At the HSE06 with spin–orbit coupling level, n-type carriers in silver bismuth oxide Ag2BiO3 (Pnn2) shows a Seebeck coefficient at 600 K (doping 1e+18 per cm³) of -714 μV/K, a Seebeck coefficient at 600 K (doping 1e+19 per cm³) of -516 μV/K, a Seebeck coefficient at 600 K (doping 1e+20 per cm³) of -318 μV/K and a Seebeck coefficient at 600 K (doping 1e+21 per cm³) of -125 μV/K. At the r2SCAN with spin–orbit coupling level, holes in silver zinc indium sulfide Ag2ZnIn2S5 (Cm) (remark: The undoped crystal's own electrons and holes change the coefficient by 10 μV/K or more up to 10¹⁸ per cm³ at 600 K and up to 10¹⁹ at 900 K, and the second set's often at heavier doping and lower temperature too. Those values, of which some even have their sign reversed, hang on the gap, and on giving electrons and holes the same relaxation time. r2SCAN usually makes a gap too narrow. HSE06 gives these bands a gap of 1.25 eV) shows a Seebeck coefficient at 600 K (doping 1e+18 per cm³) of 558 μV/K, a Seebeck coefficient at 600 K (doping 1e+19 per cm³) of 402 μV/K, a Seebeck coefficient at 600 K (doping 1e+20 per cm³) of 207 μV/K and a Seebeck coefficient at 600 K (doping 1e+21 per cm³) of 50 μV/K. According to HSE06 with spin–orbit coupling, holes in Zn2Sn2SbP3 (C2) has a Seebeck coefficient at 600 K (doping 1e+18 per cm³) of 512 μV/K, a Seebeck coefficient at 600 K (doping 1e+19 per cm³) of 322 μV/K, a Seebeck coefficient at 600 K (doping 1e+20 per cm³) of 170 μV/K and a Seebeck coefficient at 600 K (doping 1e+21 per cm³) of 73 μV/K. According to r2SCAN with spin–orbit coupling, holes in lithium calcium antimonide LiCaSb (Pnma) (remark: The undoped crystal's own electrons and holes change the coefficient by 10 μV/K or more up to 10¹⁸ per cm³ at 900 K, and the second set's often at heavier doping and lower temperature too. Those values hang on the gap, and on giving electrons and holes the same relaxation time. r2SCAN usually makes a gap too narrow. HSE06 gives these bands a gap of 1.06 eV) has a Seebeck coefficient at 600 K (doping 1e+18 per cm³) of 453 μV/K, a Seebeck coefficient at 600 K (doping 1e+19 per cm³) of 264 μV/K and a Seebeck coefficient at 600 K (doping 1e+20 per cm³) of 121 μV/K. At the r2SCAN with spin–orbit coupling level, electrons in IrGa2 (Cmcm) (remark: The undoped crystal's own electrons and holes change the coefficient by 10 μV/K or more up to 10²¹ per cm³ at 300 K, up to 10²¹ at 600 K and up to 10²¹ at 900 K, and the second set's often at heavier doping and lower temperature too. Those values, of which some even have their sign reversed, hang on the overlap, and on giving electrons and holes the same relaxation time. HSE06 gives these bands no gap) shows a Seebeck coefficient at 600 K (doping 1e+18 per cm³) of 2 μV/K, a Seebeck coefficient at 600 K (doping 1e+19 per cm³) of 2 μV/K, a Seebeck coefficient at 600 K (doping 1e+20 per cm³) of 3 μV/K and a Seebeck coefficient at 600 K (doping 1e+21 per cm³) of 6 μV/K. At the HSE06 with spin–orbit coupling level, n-type carriers in Sc2SeS2 (Immm) shows a Seebeck coefficient at 600 K (doping 1e+18 per cm³) of -585 μV/K, a Seebeck coefficient at 600 K (doping 1e+19 per cm³) of -390 μV/K, a Seebeck coefficient at 600 K (doping 1e+20 per cm³) of -224 μV/K and a Seebeck coefficient at 600 K (doping 1e+21 per cm³) of -113 μV/K. At the HSE06 with spin–orbit coupling level, holes in Sn2Sb2Te4S (P-3m1) shows a Seebeck coefficient at 600 K (doping 1e+18 per cm³) of 131 μV/K, a Seebeck coefficient at 600 K (doping 1e+19 per cm³) of 242 μV/K and a Seebeck coefficient at 600 K (doping 1e+20 per cm³) of 172 μV/K. According to r2SCAN with spin–orbit coupling, holes in intermetallic Sr2Sn (Pnma) (remark: The undoped crystal's own electrons and holes change the coefficient by 10 μV/K or more up to 10¹⁸ per cm³ at 600 K and up to 10¹⁹ at 900 K, and the second set's often at heavier doping and lower temperature too. Those values, of which some even have their sign reversed, hang on the gap, and on giving electrons and holes the same relaxation time. r2SCAN usually makes a gap too narrow. HSE06 gives these bands a gap of 0.57 eV) has a Seebeck coefficient at 600 K (doping 1e+18 per cm³) of 362 μV/K, a Seebeck coefficient at 600 K (doping 1e+19 per cm³) of 363 μV/K, a Seebeck coefficient at 600 K (doping 1e+20 per cm³) of 182 μV/K and a Seebeck coefficient at 600 K (doping 1e+21 per cm³) of 66 μV/K. At the r2SCAN with spin–orbit coupling level, holes in Ag2HgSiSe4 (I-42m) (remark: The undoped crystal's own electrons and holes change the coefficient by 10 μV/K or more up to 10¹⁹ per cm³ at 600 K and up to 10²⁰ at 900 K, and the second set's often at heavier doping and lower temperature too. Those values, of which some even have their sign reversed, hang on the gap, and on giving electrons and holes the same relaxation time. r2SCAN usually makes a gap too narrow. HSE06 gives these bands a gap of 0.94 eV) shows a Seebeck coefficient at 600 K (doping 1e+18 per cm³) of -85 μV/K, a Seebeck coefficient at 600 K (doping 1e+19 per cm³) of 420 μV/K, a Seebeck coefficient at 600 K (doping 1e+20 per cm³) of 283 μV/K and a Seebeck coefficient at 600 K (doping 1e+21 per cm³) of 123 μV/K. According to HSE06 with spin–orbit coupling, n-type carriers in Al2SeO6 (Pnnm) has a Seebeck coefficient at 600 K (doping 1e+18 per cm³) of -562 μV/K, a Seebeck coefficient at 600 K (doping 1e+19 per cm³) of -367 μV/K, a Seebeck coefficient at 600 K (doping 1e+20 per cm³) of -195 μV/K and a Seebeck coefficient at 600 K (doping 1e+21 per cm³) of -117 μV/K. According to HSE06 with spin–orbit coupling, holes in Sb2AsS2 (C2/m) has a Seebeck coefficient at 600 K (doping 1e+18 per cm³) of 435 μV/K, a Seebeck coefficient at 600 K (doping 1e+19 per cm³) of 250 μV/K and a Seebeck coefficient at 600 K (doping 1e+20 per cm³) of 103 μV/K. At the HSE06 with spin–orbit coupling level, electrons in wurtzite BeO (P63mc) shows a Seebeck coefficient at 600 K (doping 1e+18 per cm³) of -515 μV/K, a Seebeck coefficient at 600 K (doping 1e+19 per cm³) of -319 μV/K and a Seebeck coefficient at 600 K (doping 1e+20 per cm³) of -140 μV/K. According to HSE06 with spin–orbit coupling, n-type carriers in thallium scandium sulfide TlScS2 (P63/mmc) has a Seebeck coefficient at 600 K (doping 1e+18 per cm³) of -720 μV/K, a Seebeck coefficient at 600 K (doping 1e+19 per cm³) of -522 μV/K, a Seebeck coefficient at 600 K (doping 1e+20 per cm³) of -325 μV/K and a Seebeck coefficient at 600 K (doping 1e+21 per cm³) of -136 μV/K. According to r2SCAN with spin–orbit coupling, n-type carriers in CaS2O3·6H2O (P-1) has a Seebeck coefficient at 600 K (doping 1e+18 per cm³) of -603 μV/K, a Seebeck coefficient at 600 K (doping 1e+19 per cm³) of -406 μV/K, a Seebeck coefficient at 600 K (doping 1e+20 per cm³) of -221 μV/K and a Seebeck coefficient at 600 K (doping 1e+21 per cm³) of -80 μV/K. According to r2SCAN with spin–orbit coupling, n-type carriers in Cu2SiS3 (Imm2) (remark: The undoped crystal's own electrons and holes change the coefficient by 10 μV/K or more up to 10¹⁹ per cm³ at 600 K and up to 10²⁰ at 900 K, and the second set's often at heavier doping and lower temperature too. Those values hang on the gap, and on giving electrons and holes the same relaxation time. r2SCAN usually makes a gap too narrow. HSE06 gives these bands a gap of 1.14 eV) has a Seebeck coefficient at 600 K (doping 1e+18 per cm³) of -236 μV/K, a Seebeck coefficient at 600 K (doping 1e+19 per cm³) of -362 μV/K, a Seebeck coefficient at 600 K (doping 1e+20 per cm³) of -207 μV/K and a Seebeck coefficient at 600 K (doping 1e+21 per cm³) of -79 μV/K. According to r2SCAN with spin–orbit coupling, n-type carriers in ordered AlSb0.5As0.5 (I-42d) has a Seebeck coefficient at 600 K (doping 1e+18 per cm³) of -570 μV/K, a Seebeck coefficient at 600 K (doping 1e+19 per cm³) of -373 μV/K, a Seebeck coefficient at 600 K (doping 1e+20 per cm³) of -187 μV/K and a Seebeck coefficient at 600 K (doping 1e+21 per cm³) of -65 μV/K. At the r2SCAN with spin–orbit coupling level, holes in BaSnO2 (P21/c) shows a Seebeck coefficient at 600 K (doping 1e+18 per cm³) of 637 μV/K, a Seebeck coefficient at 600 K (doping 1e+19 per cm³) of 439 μV/K, a Seebeck coefficient at 600 K (doping 1e+20 per cm³) of 244 μV/K and a Seebeck coefficient at 600 K (doping 1e+21 per cm³) of 80 μV/K. According to HSE06 with spin–orbit coupling, holes in KSb4F13 (I4/m) (remark: The holes are so heavy that they may hop rather than move in bands, which the calculation assumes) has a Seebeck coefficient at 600 K (doping 1e+18 per cm³) of 784 μV/K, a Seebeck coefficient at 600 K (doping 1e+19 per cm³) of 586 μV/K, a Seebeck coefficient at 600 K (doping 1e+20 per cm³) of 388 μV/K and a Seebeck coefficient at 600 K (doping 1e+21 per cm³) of 194 μV/K. At the r2SCAN with spin–orbit coupling level, electrons in α-Bi2O2(SeO3) (Aem2) shows a Seebeck coefficient at 600 K (doping 1e+18 per cm³) of -644 μV/K, a Seebeck coefficient at 600 K (doping 1e+19 per cm³) of -446 μV/K, a Seebeck coefficient at 600 K (doping 1e+20 per cm³) of -250 μV/K and a Seebeck coefficient at 600 K (doping 1e+21 per cm³) of -74 μV/K. At the r2SCAN with spin–orbit coupling level, n-type carriers in strontium niobium oxide SrNb6O16 (Amm2) shows a Seebeck coefficient at 600 K (doping 1e+18 per cm³) of -648 μV/K, a Seebeck coefficient at 600 K (doping 1e+19 per cm³) of -450 μV/K, a Seebeck coefficient at 600 K (doping 1e+20 per cm³) of -257 μV/K and a Seebeck coefficient at 600 K (doping 1e+21 per cm³) of -85 μV/K. According to r2SCAN with spin–orbit coupling, n-type carriers in AuPO4 (C2/c) (remark: The electrons are so heavy that they may hop rather than move in bands, which the calculation assumes) has a Seebeck coefficient at 600 K (doping 1e+18 per cm³) of -791 μV/K, a Seebeck coefficient at 600 K (doping 1e+19 per cm³) of -593 μV/K, a Seebeck coefficient at 600 K (doping 1e+20 per cm³) of -395 μV/K and a Seebeck coefficient at 600 K (doping 1e+21 per cm³) of -199 μV/K. At the r2SCAN with spin–orbit coupling level, electrons in CdGeAsP (I212121) (remark: The undoped crystal's own electrons and holes change the coefficient by 10 μV/K or more up to 10¹⁸ per cm³ at 900 K, and the second set's often at heavier doping and lower temperature too. Those values hang on the gap, and on giving electrons and holes the same relaxation time. r2SCAN usually makes a gap too narrow. HSE06 gives these bands a gap of 1.07 eV) shows a Seebeck coefficient at 600 K (doping 1e+18 per cm³) of -241 μV/K, a Seebeck coefficient at 600 K (doping 1e+19 per cm³) of -98 μV/K and a Seebeck coefficient at 600 K (doping 1e+20 per cm³) of -103 μV/K. According to r2SCAN with spin–orbit coupling, n-type carriers in sodium tantalum nitride NaTa3N5 (Cmcm) (remark: The undoped crystal's own electrons and holes change the coefficient by 10 μV/K or more up to 10²¹ per cm³ at 300 K, up to 10²¹ at 600 K and up to 10²¹ at 900 K, and the second set's often at heavier doping and lower temperature too. Those values, of which some even have their sign reversed, hang on the overlap, and on giving electrons and holes the same relaxation time. r2SCAN can close a real gap. HSE06 gives these bands no gap) has a Seebeck coefficient at 600 K (doping 1e+18 per cm³) of 9 μV/K, a Seebeck coefficient at 600 K (doping 1e+19 per cm³) of 9 μV/K, a Seebeck coefficient at 600 K (doping 1e+20 per cm³) of 10 μV/K and a Seebeck coefficient at 600 K (doping 1e+21 per cm³) of 15 μV/K. At the r2SCAN with spin–orbit coupling level, n-type carriers in farringtonite (Mg3(PO4)2) shows a Seebeck coefficient at 600 K (doping 1e+18 per cm³) of -496 μV/K, a Seebeck coefficient at 600 K (doping 1e+19 per cm³) of -300 μV/K and a Seebeck coefficient at 600 K (doping 1e+20 per cm³) of -126 μV/K. At the r2SCAN with spin–orbit coupling level, holes in C6H4AgN5 (P-1) (remark: The holes are so heavy that they may hop rather than move in bands, which the calculation assumes) shows a Seebeck coefficient at 600 K (doping 1e+18 per cm³) of 785 μV/K, a Seebeck coefficient at 600 K (doping 1e+19 per cm³) of 586 μV/K, a Seebeck coefficient at 600 K (doping 1e+20 per cm³) of 388 μV/K and a Seebeck coefficient at 600 K (doping 1e+21 per cm³) of 189 μV/K. According to r2SCAN with spin–orbit coupling, holes in cubic double perovskite Ba2CaMoO6 has a Seebeck coefficient at 600 K (doping 1e+18 per cm³) of 828 μV/K, a Seebeck coefficient at 600 K (doping 1e+19 per cm³) of 630 μV/K, a Seebeck coefficient at 600 K (doping 1e+20 per cm³) of 431 μV/K and a Seebeck coefficient at 600 K (doping 1e+21 per cm³) of 234 μV/K. At the HSE06 with spin–orbit coupling level, n-type carriers in ordered Hg0.5Cd0.5O (R-3m) shows a Seebeck coefficient at 600 K (doping 1e+18 per cm³) of -457 μV/K, a Seebeck coefficient at 600 K (doping 1e+19 per cm³) of -263 μV/K and a Seebeck coefficient at 600 K (doping 1e+20 per cm³) of -100 μV/K. According to HSE06 with spin–orbit coupling, n-type carriers in magnesium titanium oxide MgTi2O5 (Cmc21) has a Seebeck coefficient at 600 K (doping 1e+18 per cm³) of -743 μV/K, a Seebeck coefficient at 600 K (doping 1e+19 per cm³) of -545 μV/K, a Seebeck coefficient at 600 K (doping 1e+20 per cm³) of -347 μV/K and a Seebeck coefficient at 600 K (doping 1e+21 per cm³) of -156 μV/K. At the r2SCAN with spin–orbit coupling level, n-type carriers in barium gold selenide BaAuSe3 (P21/m) (remark: The undoped crystal's own electrons and holes change the coefficient by 10 μV/K or more up to 10²¹ per cm³ at 300 K, up to 10²¹ at 600 K and up to 10²¹ at 900 K, and the second set's often at heavier doping and lower temperature too. Those values, of which some even have their sign reversed, hang on the overlap, and on giving electrons and holes the same relaxation time. r2SCAN can close a real gap. HSE06 gives these bands no gap) shows a Seebeck coefficient at 600 K (doping 1e+18 per cm³) of 1 μV/K, a Seebeck coefficient at 600 K (doping 1e+19 per cm³) of 1 μV/K, a Seebeck coefficient at 600 K (doping 1e+20 per cm³) of 2 μV/K and a Seebeck coefficient at 600 K (doping 1e+21 per cm³) of 6 μV/K. At the HSE06 with spin–orbit coupling level, n-type carriers in Ba3Ti3O6(BO3)2 (P-62m) shows a Seebeck coefficient at 600 K (doping 1e+18 per cm³) of -639 μV/K, a Seebeck coefficient at 600 K (doping 1e+19 per cm³) of -441 μV/K, a Seebeck coefficient at 600 K (doping 1e+20 per cm³) of -248 μV/K and a Seebeck coefficient at 600 K (doping 1e+21 per cm³) of -69 μV/K. At the HSE06 with spin–orbit coupling level, holes in ordered Mg0.125Zn0.875O (Cm) shows a Seebeck coefficient at 600 K (doping 1e+18 per cm³) of 755 μV/K, a Seebeck coefficient at 600 K (doping 1e+19 per cm³) of 557 μV/K, a Seebeck coefficient at 600 K (doping 1e+20 per cm³) of 360 μV/K and a Seebeck coefficient at 600 K (doping 1e+21 per cm³) of 178 μV/K. According to HSE06 with spin–orbit coupling, holes in Cd(N2H5)2(SO4)2 (P-1) has a Seebeck coefficient at 600 K (doping 1e+18 per cm³) of 748 μV/K, a Seebeck coefficient at 600 K (doping 1e+19 per cm³) of 550 μV/K, a Seebeck coefficient at 600 K (doping 1e+20 per cm³) of 353 μV/K and a Seebeck coefficient at 600 K (doping 1e+21 per cm³) of 162 μV/K.